trigonal LaAuZnSb$_2$ [P3m1] by AM05 => cell volume V (Z = 1) 137.2 Å³
cubic TiIr$_2$Al [Fm-3m] by rVV10 => cell volume V (16 atoms) 237.0 Å³
chalcopyrite ZnSnAs$_2$ by PBE+D3 => cell volume V (16 atoms) 405.9 Å³
Mg2Cu [Fddd] by EAM (force field) (remark: doubtful: it relaxed to a cell whose proportions differ from the given one's by over 8%) => cell volume V 939.7 Å³, number of formula units Z 16